Within r²SCAN, Ba2Au4In3Sb (barium gold indium antimonide) (P-4m2) is found to have a unit cell volume of 266.4 Å³ and a number of formula units Z of 1.
Within GGA-PBEsol, the Ca-Rh-Bi compound CaRhBi2 (P4/nmm) is found to have a unit cell volume of 196.9 Å³, a number of atoms in the cell of 8 and a volume per atom of 24.62 Å³.
K2HgGeSe4 (I-42m) was studied in TPSS, where its unit cell volume equals 451.8 Å³, its number of formula units Z equals 2 and its volume per atom equals 28.24 Å³.
Within GGA-PBEsol, In4AlBP4As2 (P1) is found to have a unit cell volume of 269.1 Å³ and a number of atoms in the cell of 12.
Ga5P2AsSb2 (R3m) was studied in GGA-PBEsol, where its unit cell volume (hexagonal axes) equals 716.7 Å³ and its number of formula units Z equals 3.
Within r²SCAN, Zr4Ni4Si3Ge (Pm) is found to have a unit cell volume of 180.3 Å³ and a number of formula units Z of 1.
Within r²SCANh, Sn2Nb2O7 (tin niobium oxide) (C2/m) is found to have a unit cell volume (22 atoms) of 312.4 Å³.
Within rev-vdW-DF2, BiSI (C2/m) is found to have a unit cell volume of 385.5 Å³, a number of atoms in the cell of 12 and a volume per atom of 32.12 Å³.
Within r²SCAN, Ca8Zn4Ge5Si3O28 (P1) is found to have a unit cell volume of 615.8 Å³ and a number of atoms in the cell of 48.
Within r²SCAN, Y3Mg2Au3Zn (Amm2) is found to have a unit cell volume of 394.2 Å³, a number of atoms in the cell of 18 and a volume per atom of 21.90 Å³.
Within r²SCAN, VPt (P4/mmm) is found to have a unit cell volume (Z = 1) of 28.00 Å³ and a volume per atom of 14.00 Å³.
the Rh-Cu compound RhCu2 (P-3m1) was studied in BEEF-vdW, where its unit cell volume equals 39.47 Å³ and its number of formula units Z equals 1.